First-principles data

At the LAK level, ZrTi2SSe5 (space group Cm) (remark: doubtful: it includes the strain energy of another functional's geometry) shows an energy of formation of -1.33 eV per atom.
According to RPA@r2SCAN, SrPbSO6 (space group P312, #149) has an energy of formation of -1.42 eV per atom.
At the PET-OMATPES (a learned potential that was trained on r2SCAN), at its own relaxed structure and not DFT's level, alpha-BeCl2 shows an energy of formation of -1.65 eV per atom. As measured, it has a formation enthalpy of -490.8 kJ/mol (orthorhombic, 298 K).
According to r2SCAN, LaCdTl (space group P63/mmc) has an energy of formation of -0.46 eV per atom.
At the r2SCAN+rVV10 level, Ni5Se8 (space group F-43m) shows an energy of formation of -0.34 eV per atom.
At the r2SCAN level, Li4HgN2 (space group R-3m) shows an energy of formation of -0.38 eV per atom.
At the r2SCANh level, RbHf6(CN2)2F21 (space group C2/m, #12) shows an energy of formation of -3.33 eV per atom.
According to r2SCAN+rVV10, C3H2K2O5 (space group P21/c) has an energy of formation of -1.34 eV per atom.
According to mBEEF, La2Ni4RhB4 (space group Fmmm) (remark: doubtful: it includes the strain energy of another functional's geometry) has an energy of formation of -0.41 eV per atom.
At the r2SCAN level, CaCu4As3 (space group P4/mmm, #123) shows an energy of formation of -0.35 eV per atom.
According to PBEsol, VTaCN (space group P31m, #157) has an energy of formation of -0.68 eV per atom.
At the r2SCAN level, ScGe3N5 (space group Pnma) shows an energy of formation of -0.56 eV per atom.
At the r2SCAN+SOC level, Sc2Nb3C4 (space group C2/m) (remark: doubtful: it includes the strain energy of another functional's geometry) shows an energy of formation of -0.81 eV per atom.
At the r2SCAN level, NaIr4P12 (space group Im-3, #204) shows an energy of formation of -0.71 eV per atom.
At the r2SCAN level, Mo3B4 (space group Immm, #71) shows an energy of formation of -0.43 eV per atom.
According to r2SCAN+U, NaGdZn6Ni12O32 (space group P1, #1) has an energy of formation of -1.13 eV per atom.